Calculated properties

β-MgMoO4, point defect Nb_Mo, site 4i at 0.27 0 0.91
functional: r²SCAN with HSE06 band edges
number of singly occupied orbitals in the +2 charge state: 1
number of singly occupied orbitals in the +1 charge state: 0.00
number of singly occupied orbitals in the 0 charge state: 1
number of singly occupied orbitals in the -1 charge state: 0.00